DFT results

CrNi3As4 [P2/m] | DFT-r2SCAN | single-crystal elastic constant C11 198 GPa | single-crystal elastic constant C12 91.1 GPa | single-crystal elastic constant C13 99.1 GPa | single-crystal elastic constant C22 193 GPa | single-crystal elastic constant C23 99.2 GPa | single-crystal elastic constant C33 193 GPa
C9H5Cl2NO [P2/c] | r²SCAN+rVV10 | electric field gradient (EFG) V_zz at oxygen nuclei 14.8 ×10²¹ V/m² | oxygen electric field gradient (EFG) asymmetry parameter 0.54 | absolute value of the nuclear quadrupole coupling constant of oxygen 9.15 MHz | highest nuclear quadrupole resonance frequency of oxygen 2.61 MHz | electric field gradient (EFG) V_zz at nitrogen nuclei -8.31 ×10²¹ V/m² | nitrogen electric field gradient (EFG) asymmetry parameter 0.14